With r²SCAN+U+rVV10, we obtain for CsMn2GeI8 in C2/m a magnetic polarization J of 0.21 T and a spin polarization at the Fermi level of 23 %.
Calculations on MnPa4O10 in I4/m with r2SCAN yield a magnetic polarization J of 0.18 T and a spin polarization at the Fermi level of -99 %.
Calculations on Ag3SiCl2F6 in C2/m with r2SCAN yield a magnetic polarization J of 0.059 T and a spin polarization at the Fermi level of -57 %.
With r2SCAN, we obtain for Ni4Ir2GaSi in P-4m2 a magnetic polarization J of 0.33 T and a spin polarization at the Fermi level of -64 %.